Calculated properties

With r2SCAN meta-GGA, we obtain for GaNiTi (P-62m) a mean Bader charge (Ti) of 1.40 e, a mean Bader charge (Ni) of -1.11 e and a mean Bader charge (Ga) of -0.29 e.

Calculations on InB3As4 (Cm) with r2SCAN meta-GGA yield a mean distance from the As site to its first shell of neighbours of 1.965 Å.